Computed values

* CuZn/BAs(001) metal-semiconductor junction: r2SCAN meta-GGA γ_int 0.97 J m-2
* Rh2P on AlN(0001): r2SCAN meta-GGA γ_int 2.45 J m-2